[r2SCAN meta-GGA] Ga2S3 in P-3m1: r2SCAN electron-phonon coupling constant λ at a doping of 0.1 electrons per atom = 0.45, Allen-Dynes logarithmic average frequency ωln for n-type doping of 0.1 carriers per atom, calculated with r2SCAN = 15.2 meV, superconducting Tc from an anisotropic r2SCAN calculation with 0.1 extra electrons/atom = 1.2 K, Tc at 0.1 e/atom electron doping (r2SCAN) = 1.1 K